- monoclinic Cu2NpO4Sb2Se2 [#12]: HSE06 hybrid DFT calculated band gap 1.31 eV
- AgCuHgSnSe4 [I-4], on the lattice of AgCuHgGeSe4: HSE06 hybrid DFT calculated band gap 0.28 eV
- cubic Pd2Si(110) [#225], 12.0 Å film: vdW-DF3-opt2 calculated band gap 0.00 eV [experiment: bulk Pd2Si (P-62m): band gap = 0 eV (a metal, no gap)]
- cubic spinel CdCr2O4: PBE0 calculated band gap 4.70 eV